BaLa₂PdO₅ [P4/mbm] was studied in SevenNet-0 (machine-learned potential), where its enthalpy of formation equals -2.68 eV per atom.
Within r²SCAN+D3(BJ), Ta₄V₄AlSn₃ [P2/m] is found to have an enthalpy of formation of 0.00 eV per atom.
Cs5Ca2As2 [I4/mmm] was studied in r²SCAN+rVV10, where its enthalpy of formation equals -0.68 eV per atom.
ScNb2Si2 [P4/mbm] was studied in DFT (r2SCAN), where its enthalpy of formation equals -0.76 eV per atom.
IrPd₃Al₄ [P4/mmm] was studied in PBEsol+SOC (remark: doubtful: it includes the strain energy of another functional's geometry), where its enthalpy of formation equals -0.89 eV per atom.
Within DFT (r2SCAN), BiAlCl₆ [R3] is found to have an enthalpy of formation of -1.45 eV per atom.
Within r²SCAN+rVV10, Eu₃AsBr₃ [Pm-3m] is found to have an enthalpy of formation of -2.04 eV per atom.
Within DFT (r2SCAN), Ta₂Ru₄NiIr [P4/mmm] is found to have an enthalpy of formation of -0.35 eV per atom.